Computed values

* Ge3SSe2 (Immm): r2SCAN unit cell volume 256.0 Å³, number of atoms in the cell 12
* KSn(OH)3 (R3): r2SCAN+rVV10 unit cell volume (hexagonal axes) 415.7 Å³, number of atoms in the cell 24